crystal & symmetry & system & theory & wave-like tunneling fraction of κ$_{L}$ at 300 K from the Boltzmann transport equation with a machine learning potential and one element's atomic mass altered [%] & four-phonon scattering fraction for heat-carrying phonons at 300 K (BTE, MLIP, one element's mass changed) [%] & κ-weighted median phonon MFP at 300 K with mass substitution on one element (Boltzmann transport, ML force field) [nm] & κ$_{lat}$(300 K) along the a axis from the BTE with MLIP force constants and mass substitution on one element [W m⁻¹ K⁻¹] & κ$_{L}$ along b at 300 K (BTE, MLIP, one element's mass modified) [W m⁻¹ K⁻¹] & phonon thermal conductivity in the c direction at 300 K from the Boltzmann transport equation using a machine-learned interatomic potential, with one element's mass altered [W m⁻¹ K⁻¹] \\
\hline
CaBi2Te4 & C2/m & temperature: 300, mass of: Bi, mass: 45.0 & Boltzmann equation in PET-MAD, on a structure that the potential relaxed and DFT didn't, with Bi's mass set to 45 & 4.65 & 8.2 & 32.1 & 1.83 & 3.02 & 1.44 \\